DFT results

With r2SCAN, we obtain for Y<sub>2</sub>Ni<sub>2</sub>Au(111) in #65 (slab: large) an adsorption energy of Cl by r2SCAN of -2.69 eV, an adsorption energy of OH by r2SCAN of -2.27 eV and an adsorption energy of Cl less that of OH by r2SCAN of -0.422 eV.